Calculated properties

Bi$_{2}$SrBa$_{2}$ (Cmc2$_{1}$) by HSE06 + spin-orbit coupling => intrinsic thermopower at 600 K -340 μV/K, intrinsic thermopower at 900 K -315 μV/K
CuBiS (P1) by r2SCAN + spin-orbit coupling (remark: The undoped crystal's own electrons and holes change the coefficient by 10 μV/K or more up to 10²¹ per cm³ at 300 K, up to 10²¹ at 600 K and up to 10²¹ at 900 K, and the second set's often at heavier doping and lower temperature too. Those values, of which some even have their sign reversed, hang on the overlap, and on giving electrons and holes the same relaxation time. r2SCAN can close a real gap. HSE06 gives these bands no gap) => Seebeck coefficient along the most conductive principal axis at 300 K without doping -26 μV/K, Seebeck coefficient along the most conductive principal axis at 600 K without doping -55 μV/K, Seebeck coefficient along the most conductive principal axis at 900 K without doping -78 μV/K, Seebeck coefficient S of the undoped material at 300 K along the axis of second-highest conductivity 38 μV/K, Seebeck coefficient S of the undoped material at 600 K along the axis of second-highest conductivity 85 μV/K, Seebeck coefficient S of the undoped material at 900 K along the axis of second-highest conductivity 113 μV/K
Si$_{2}$Te (Cmcm) by HSE06 + spin-orbit coupling => Seebeck coefficient S$_{c}$ of the undoped material at 300 K -195 μV/K, Seebeck coefficient S$_{c}$ of the undoped material at 600 K -173 μV/K, Seebeck coefficient S$_{c}$ of the undoped material at 900 K -207 μV/K
ordered BaTe$_{0.5}$Se$_{2.5}$ (Cm) by r2SCAN + spin-orbit coupling (remark: The undoped crystal's own electrons and holes change the coefficient by 10 μV/K or more up to 10¹⁸ per cm³ at 600 K and up to 10¹⁹ at 900 K, and the second set's often at heavier doping and lower temperature too. Those values, of which some even have their sign reversed, hang on the gap, and on giving electrons and holes the same relaxation time. r2SCAN usually makes a gap too narrow. HSE06 gives these bands a gap of 0.99 eV) => intrinsic thermopower at 600 K -61 μV/K, intrinsic thermopower at 900 K -114 μV/K